Simulation summary

formula  symmetry  method  average electron effective mass [m₀]
calcium ferrite-type magnesium aluminium oxide  -  r2SCAN  0.40
Hg$_{3}$PI$_{3}$  Pm  HSE12  0.16
Al$_{2}$CS  P$\bar{4}$m2  AK13  0.31
Ca$_{5}$Y$_{3}$Mn$_{3}$Ti$_{5}$O$_{24}$  P1  r2SCAN+U  2.30